tetragonal ordered Mg₀.₅Hg₀.₅SnP₂ (I4̄), Sb substituting for Sn, site 2d at 0 0.5 0.75, in the growth that favours it most by r2SCAN+rVV10 with HSE06 band edges => charge-state +1 formation energy (E_F at the VB maximum) 0.26 eV, charge-state 0 formation energy (E_F at the VB maximum) 1.59 eV, charge-state -1 formation energy (E_F at the VB maximum) 3.18 eV
melilite-type Ba₂ZnGe₂O₇, N substituting for O, site 2c at 0 0.5 0.84, in the growth that favours it most by r2SCAN with HSE06 band edges => charge-state +3 formation energy (E_F at the VB maximum) 0.34 eV, charge-state +2 formation energy (E_F at the VB maximum) 0.51 eV, charge-state 0 formation energy (E_F at the VB maximum) 2.81 eV, charge-state -1 formation energy (E_F at the VB maximum) 5.01 eV
MgTa2O6 (P42/mnm), Ta on Mg's site, in the growth that favours it most by r2SCAN with HSE06 band edges (remark: further charges may be stable) => charge-state +3 formation energy (E_F at the VB maximum) -10.80 eV, charge-state +2 formation energy (E_F at the VB maximum) -7.22 eV, charge-state +1 formation energy (E_F at the VB maximum) -3.01 eV
BaMg(CO3)2 (R-3c), Mg on Ba's site, in the growth that favours it most by r2SCAN with HSE06 band edges (remark: further charges may be stable) => charge-state +1 formation energy (E_F at the VB maximum) 0.82 eV, charge-state 0 formation energy (E_F at the VB maximum) 1.90 eV